First-principles data

| compound | symmetry | functional | mean atomic volume [Å³ per atom] |
|---|---|---|---|
| intermetallic La2Ag3In5 | Cmc21, #36 | r2SCAN | 24.4 |